Ge0.29Si0.32Se0.39 glass was studied in r2SCAN+rVV10 (remark: a learned potential made the glass), where its dens. equals 4.04 g cm⁻³.

Within DFT-HSE06, TlV5S8 (Cm, no. 8) is found to have a calculated smallest direct gap of 1.47 eV and a calculated band gap in the presence of spin-orbit coupling of 1.39 eV.

SnPtS2SeTe (Cm, no. 8) was studied in rVV10, where its density of states within about 0.4 eV of the Fermi energy equals 0.147 states/eV per atom, its Γ-point frequency of the computational cell's topmost phonon branch equals 270.9 cm⁻¹ and its mixing enthalpy with respect to Cm Pt2S2SeTe and Cm Sn2S2SeTe equals -40.33 meV/atom.

Within DFT-r2SCAN, Mg8Rh2Ag (Cmmm) is found to have an absorption cross section per unit volume of a small sphere in water from 400 to 700 nm of 19 μm²/μm³ and an absorption cross section per unit volume of a small sphere in water from 700 to 1350 nm of 5.4 μm²/μm³.

Ti2TaSn (Cmcm) was studied in DFT-r2SCAN, where its G-modulus equals 64 GPa and its Young modulus equals 168 GPa.

The V_{Sr}⁰ defect in LiSr3IrO6 (C2/c, no. 15) (Wyckoff position 4e at (0, 0.39, 0.25), Sr-rich limit) was studied in DFT-r2SCAN, where its E_f equals 6.21 eV.

Sr5Ca (Amm2, no. 38) was studied in DFT-r2SCAN, where its unscreened plasma frequency equals 1.25 eV, its RMS Fermi velocity equals 2.87 ×10⁵ m/s, its bulk resistivity × electron mean free path equals 106 ×10⁻¹⁶ Ω m², its minimum plasma frequency equals 0.91 eV, its Drude plasma energy (maximum over directions) equals 1.66 eV and its ρλ along the most favorable axis equals 63.8 ×10⁻¹⁶ Ω m².

YPd15Sb4 (P4/mmm, no. 123) was studied in DFT-r2SCAN, where its calculated band gap equals 0.00 eV.